Task: estimate the DFT-r2SCAN result for a-HfSrAlTiOx (Hf:Sr:Al:Ti = 30:29:21:20) (remark: a learned potential made the glass).
Answer: static dielectric constant 13.723